Simulation summary

## PtBe2 (No. 139)
DFT-r2SCAN results
enthalpy of formation: -0.54 eV per atom

## skutterudite CeFe4P12
vdW-DF-cx results
volume: 13.6 Å³/atom

## Ca2YRh4Sb3 (No. 115)
DFT-r2SCAN results
imaginary part of the interband dielectric function at 0.5 eV: 51
imaginary part of the interband dielectric function at 0.75 eV: 40
imaginary part of the interband dielectric function at 1 eV: 25
imaginary part of the interband dielectric function at 1.25 eV: 19
imaginary part of the interband dielectric function at 1.5 eV: 13
imaginary part of the interband dielectric function at 2 eV: 12

## LaY7O12 (111) surface (No. 24), terminated by 2 O over 4 O, 2 O and 4 O, from the bulk band edges
DFT-r2SCAN results
surface ionization energy: 5.89 eV

## CsCuPS4 (No. 140)
r2SCAN+rVV10 results
energy above the convex hull: 38 meV atom⁻¹
cohesive energy: 3.62 eV per atom
ρ: 2.72 g/cm^3

## Ca4AuIn (No. 11)
DFT-r2SCAN results
DOS at E_F with SOC: 0.63 per eV per atom

## Nb4CoNi (No. 97)
DFT-r2SCAN results
remark: without LO-TO splitting
top zone-centre optical mode: 314 1/cm

## HfTi3C2S3 (No. 160)
DFT-r2SCAN results
remark: the magnetic order is undecided
net magnetic moment μ: 0.04 μB per atom

## SrRhIr (No. 74)
DFT-r2SCAN results
Bader partial charge averaged over Sr sites: 1.31 e
Bader partial charge averaged over Rh sites: -0.54 e
Bader partial charge averaged over Ir sites: -0.77 e

## C10H9Cl2NO3 (No. 2)
r2SCAN+rVV10 results
d_NN(C–H): 1.08 angstrom
d_NN(O–N): 1.23 angstrom
closest C–C contact distance: 1.33 angstrom
d_NN(C–O): 1.34 angstrom
d_NN(C–Cl): 1.72 angstrom

## orthorhombic Cu2ZnSiS4, n-type conduction
HSE06 + SOC results
300 K Seebeck coefficient when doped to 1e+18 carriers per cubic centimeter: -324 μV K⁻¹
300 K Seebeck coefficient when doped to 1e+19 carriers per cubic centimeter: -146 μV K⁻¹
300 K Seebeck coefficient when doped to 1e+20 carriers per cubic centimeter: -58 μV K⁻¹
300 K Seebeck coefficient when doped to 1e+21 carriers per cubic centimeter: -44 μV K⁻¹

## GdAuSnTe3 (Cmcm)
r2SCAN+rVV10 results
normalized first moment of the occupied Sn 5s projected density of states about the VBM: -6.53 eV
number of electrons in occupied 5p states per Sn atom: 1.8
number of electrons in occupied 5s states per Te atom: 1.8
normalized first moment of the occupied Te 5s projected density of states about the VBM: -11.43 eV
number of electrons in occupied 5p states per Te atom: 4.4
normalized first moment of the occupied Te 5p projected density of states about the VBM: -2.86 eV

## AgGa2AsSe2 (No. 119), hole carriers
r2SCAN + SOC results
remark: The undoped crystal's own electrons and holes change the coefficient by 10 μV/K or more up to 10¹⁹ per cm³ at 600 K and up to 10¹⁹ at 900 K, and the second set's often at heavier doping and lower temperature too. Those values, of which some even have their sign reversed, hang on the gap, and on giving electrons and holes the same relaxation time. r2SCAN usually makes a gap too narrow. HSE06 gives these bands a gap of 0.84 eV
(S²σ/τ)_max at room temperature subject to abs(S) ≥ 100 μV/K: 9.5 ×10¹⁰ W/(m K² s)

## Sc2NiAg (No. 123)
PET-OMat-S (machine-learned potential) results
remark: without LO-TO splitting
top zone-centre optical mode: 236 1/cm

## RhTeCl (C2/m)
HSE06 + SOC results
intrinsic carrier conc. (T = 900 K): 1.7e+16 per cm³

## K2Sn2S5 (No. 15), hole carriers
HSE06 + SOC results
600 K Seebeck coefficient when doped to 1e+18 carriers per cubic centimeter: 690 μV K⁻¹
600 K Seebeck coefficient when doped to 1e+19 carriers per cubic centimeter: 492 μV K⁻¹
600 K Seebeck coefficient when doped to 1e+20 carriers per cubic centimeter: 297 μV K⁻¹
600 K Seebeck coefficient when doped to 1e+21 carriers per cubic centimeter: 125 μV K⁻¹

## diamond cubic Si (Fd-3m), As on Si's site next to interstitial C
DFT-r2SCAN results
pair binding energy ((As_{Si}-C_{i})⁺¹ from As_{Si}⁺¹ + C_{i}⁰, isolated defects minus complex): 0.20 eV
pair binding energy ((As_{Si}-C_{i})⁰ from As_{Si}⁺¹ + C_{i}⁻¹, isolated defects minus complex): 0.46 eV

## Zr/AlGaN2(0001) metal-semiconductor junction
r2SCAN with HSE06 band edges results
remark: this method failed its lab check
Schottky barrier height for electrons: 1.33 eV
Schottky barrier height for holes: 2.85 eV

## SrCu8As4 (No. 87)
DFT-r2SCAN results
Sr 4d projected DOS at the Fermi level (states/eV per Sr atom): 0.18
Cu 3d projected DOS at the Fermi level (states/eV per Cu atom): 0.14
As 4s projected DOS at the Fermi level (states/eV per As atom): 0.019
As 4p projected DOS at the Fermi level (states/eV per As atom): 0.46

## TaMo9 (No. 11)
DFT-r2SCAN results
enthalpy of formation: -0.06 eV per atom

## La2Co3Ru (No. 8)
DFT-r2SCAN results
closest Co–Co contact distance: 2.49 angstrom
d_NN(Co–Ru): 2.58 angstrom
d_NN(La–Co): 2.97 angstrom

## NiPdPt2 (P4/mmm)
DFT-r2SCAN results
single-crystal elastic constant C11: 383 GPa
single-crystal elastic constant C12: 134 GPa
single-crystal elastic constant C13: 186 GPa
single-crystal elastic constant C33: 297 GPa
single-crystal elastic constant C44: 110 GPa
single-crystal elastic constant C66: 69.4 GPa

## Y2Pt9Sn (No. 123)
DFT-r2SCAN results
EFG tensor eigenvalue V_zz for Y: 0.41 ×10²¹ V/m²
(V_xx − V_yy)/V_zz at the Y site: 0.00
EFG tensor eigenvalue V_zz for Sn: -0.78 ×10²¹ V/m²
(V_xx − V_yy)/V_zz at the Sn site: 0.00

## VAu5 (No. 10), +0.75% biaxial strain parallel to (001)
DFT-HSE06 results
N(E) within ~0.4 eV of E_F: 0.276 states/eV per atom
maximum spin magnetic moment on a single atom: 2.676 μB
energy relative to the unstrained structure: 0.673 meV atom⁻¹
mean biaxial stress (tension positive): 0.875 GPa